Calculated properties

When K2CoCl4 in P21/c is calculated with r²SCAN+U+rVV10, the K/μ is 2.34, the longitudinal acoustic velocity is 3.53 km s⁻¹, the transverse sound velocity is 1.84 km s⁻¹, the average sound velocity is 2.06 km s⁻¹, the Debye temperature is 204 K and the κ_min is 0.44 W/mK.